crystal  symmetry  method  states at the Fermi level [per eV per atom]
Y2Cu3  Cmcm  r2SCAN  0.60
monoclinic Hf4V2In5  P2/m, no. 10  r2SCAN  0.42
Mg3Al2  Cmmm  r2SCAN  0.40
tetragonal BaCu4S4  I4/m, no. 87  r2SCAN  0.53
monoclinic Y2Pt2Ge  C2/c, no. 15  r2SCAN  0.53
tetragonal Rh3CuIn2  P4/mmm, no. 123  r2SCAN  0.49
Mg2Rh6C  Fm-3m  r2SCAN  0.61
tetragonal Ag2CuSiTe4  I-4, no. 82  r2SCAN+rVV10  0.75